HgCdTe2 [Pbcn, orthorhombic] by r²SCAN+rVV10 -> cadmium electric field gradient (V_zz) 1.05 ×10²¹ V/m², EFG asymmetry parameter η at the Cd site 0.07, tellurium electric field gradient (V_zz) 33.3 ×10²¹ V/m², EFG asymmetry parameter η at the Te site 0.43
Th2Te3Se [P21/m, monoclinic] by HSE -> computed E_gap 0.5 eV
Cs2ScCoBr6 [P-3m1, trigonal], neutral Br vacancy defect, 30-atom supercell, elemental reference states by GGA-PBEsol -> defect formation enthalpy ΔH_f 3.2 eV
Na6GaP3 [P-1, triclinic] by r²SCAN -> C11 57.6 GPa, C12 19.0 GPa, C13 10.6 GPa, C22 65.5 GPa, C23 11.9 GPa, C33 52.2 GPa
Na3NdSm2S6 [C2/m, monoclinic] by r²SCAN -> ⟨q_Bader⟩(Na) 0.87 e, ⟨q_Bader⟩(Nd) 1.96 e, ⟨q_Bader⟩(Sm) 1.95 e, ⟨q_Bader⟩(S) -1.41 e
rhombohedral GeTe(11-20)/MgV2O6(001) heterojunction by r²SCAN+rVV10 with HSE06 band edges -> valence band lineup (GeTe measured from MgV2O6) 3.03 eV, conduction band lineup (GeTe measured from MgV2O6) -0.249 eV
MgCd6Te7 [Cm, monoclinic], Sb incorporated on the Cd sublattice (site 3 of 3), substitution level 1/12 by r²SCAN -> substitution energy E_sub 2.4 eV
MoSSe [Cm, monoclinic], +0.75% (100) biaxial strain by HSE06+D3(BJ) -> softest optical mode frequency at q = 0 (negative if unstable) 127.5 1/cm